Simulation summary

1. Rh3PtGa2 in P2/m, +2% biaxial strain in the (001) plane: HSE06 N(E) within ~0.2 eV of E<sub>F</sub> 0.496 states/eV per atom, strain energy E<sub>s</sub> 12.42 meV/atom, mean biaxial stress (tension positive) 6.543 GPa
2. trigonal Ca<sub>2</sub>SrAs<sub>2</sub> in P-3m1, trigonal: r²SCAN+rVV10 average volume per atom 30.2 Å^3/atom